Calculated properties

According to r2SCAN+rVV10, a neutral sulfur vacancy in Sb2AsS2 [No. 12] (site 4i at 0.4 0 0.07, S-rich) has a unrelaxed formation energy of 1.97 eV and a change of net moment of 0.0 μB.
According to r2SCAN+rVV10, a neutral molybdenum vacancy in molybdenite (MoS2) [No. 194] (Mo-rich) has a unrelaxed formation energy of 7.62 eV and a change of net moment of 0.0 μB.
According to r2SCAN, a neutral gallium vacancy in Ga3Ni2 [No. 164] (site 2d at 1/3 2/3 0.64, Ga-rich) (remark: ends as Ni on Ga's site beside a vacancy of Ni) has a unrelaxed formation energy of 2.42 eV and a change of net moment of 0.0 μB.
At the r2SCAN level, a neutral arsenic vacancy in ZnMgSi2As4 [No. 82] (As-rich) shows a unrelaxed formation energy of 3.43 eV and a change of net moment of 1 μB.